According to r2SCAN+rVV10, I4mm BaSrTi2O6(110) [perovskite (100)] on Fd-3m Si(100) has a work of separation (WoS) of 1.58 J/m2 and a d_min (film–substrate) of 1.71 Å.